Simulation summary

formula; space group; case; functional; transition level above valence band (+1/0) [eV]; transition level below conduction band (+1/0) [eV]; transition level above valence band (0/-1) [eV]; transition level below conduction band (0/-1) [eV]
barium calcium tungsten oxide (Ba2CaWO6); I4/m; point defect Li_{Ca}; r2SCAN with HSE06 band edges; 0.79; 3.54; 0.91; 3.42